Calculated properties

formula	space group	theory	result
Fe2AlB2	Cmmm	r²SCAN	cell volume V (10 atoms) 90.60 Å³
rhombohedral Cr3 Fe1 Mo2	R3̄m	r²SCAN	volume of the unit cell (hexagonal axes) 226.6 Å³; number of formula units Z 3
monoclinic B1 F6 In1 Mn1	C2	r²SCAN+U	conventional cell volume (Z = 2) 319.3 Å³
rhombohedral Cd1 Hg3 Se7 Zn3	R3m	LDA+U	volume of the unit cell (hexagonal axes) 1050 Å³; number of formula units Z 3